Cs2Pb(OH)6 (R-3); DFT-r2SCAN; avg. Bader vol. (Cs) 33.6 Å3; avg. Bader vol. (Pb) 14.1 Å3; avg. Bader vol. (O) 17.2 Å3; avg. Bader vol. (H) 2.5 Å3
strontium silver indium fluoride (SrAg2InF8) (P-1); DFT-r2SCAN; avg. Bader vol. (Ag) 16.7 Å3; avg. Bader vol. (Sr) 16.3 Å3; avg. Bader vol. (In) 11.2 Å3; avg. Bader vol. (F) 13.6 Å3
platinum germanide (Pt6Ge5) (P2_1/m); DFT-r2SCAN; avg. Bader vol. (Pt) 19.3 Å3; avg. Bader vol. (Ge) 13.3 Å3
EuCrPoO6 (P-31c); DFT-r2SCAN; avg. Bader vol. (Eu) 16.3 Å3; avg. Bader vol. (Cr) 7.1 Å3; avg. Bader vol. (Po) 12.5 Å3; avg. Bader vol. (O) 14.2 Å3